Measured properties

composition & method & volume of the conventional unit cell [Å³] \\
\hline
Fe3O4 (magnetite, Fd-3m, Z = 8, stoichiometric composition) & experiment & 592.1 \\